First-principles data

Nb3Ir4Zn [P4/mmm] was studied in r²SCAN, where its C11 equals 383 GPa, its C12 equals 170 GPa, its C13 equals 210 GPa, its C33 equals 368 GPa, its C44 equals 128 GPa and its C66 equals 71.8 GPa. Within r²SCAN, Hf6C5 [C2/m] is found to have a C11 of 421 GPa, a C12 of 93.1 GPa, a C13 of 102 GPa, a C22 of 432 GPa, a C23 of 101 GPa and a C33 of 436 GPa. SrAl2Te4 [Cccm] was studied in r2SCAN+rVV10, where its C44 equals 10.1 GPa, its C55 equals 18.7 GPa and its C66 equals 22.0 GPa. Within r2SCAN+rVV10, C16H6O8Pb2 [C2/m] is found to have a C44 of 14.0 GPa, a C55 of 15.4 GPa, a C66 of 7.3 GPa, a C15 of -1.3 GPa, a C25 of -1.4 GPa and a C35 of 27.0 GPa. Within r2SCAN+U, ZnV2O4 [P1] is found to have a C24 of -14.3 GPa, a C25 of 1.6 GPa, a C26 of 2.2 GPa, a C34 of -0.3 GPa, a C35 of -1.4 GPa and a C36 of -1.1 GPa. claudetite II (arsenic trioxide) was studied in r2SCAN+rVV10, where its C11 equals 52.4 GPa, its C12 equals 22.7 GPa, its C13 equals 12.8 GPa, its C22 equals 60.7 GPa, its C23 equals 2.5 GPa and its C33 equals 25.6 GPa. Within r²SCAN, Ca4AuSnN2 [Amm2] is found to have a C44 of 28.9 GPa, a C55 of 20.9 GPa and a C66 of 30.3 GPa. Within r²SCAN, Na2PdC2 [P-3m1] is found to have a C11 of 50.2 GPa, a C12 of 22.0 GPa, a C13 of 17.2 GPa, a C33 of 361 GPa, a C44 of 9.2 GPa and a C14 of -6.4 GPa. Within r²SCAN, CaNiAl4 [Pmma] is found to have a C44 of 77.1 GPa, a C55 of 53.7 GPa and a C66 of 85.5 GPa. Ni5Al2Si [Pbam] was studied in r²SCAN, where its C44 equals 90.9 GPa, its C55 equals 84.0 GPa and its C66 equals 28.2 GPa. Within r²SCAN, Y2CuAl2 [C2/m] is found to have a C11 of 126 GPa, a C12 of 48.1 GPa, a C13 of 45.2 GPa, a C22 of 133 GPa, a C23 of 53.6 GPa and a C33 of 123 GPa. Au3In4 [C2/m] was studied in r²SCAN, where its C11 equals 92.1 GPa, its C12 equals 71.7 GPa, its C13 equals 62.5 GPa, its C22 equals 91.3 GPa, its C23 equals 62.3 GPa and its C33 equals 152 GPa.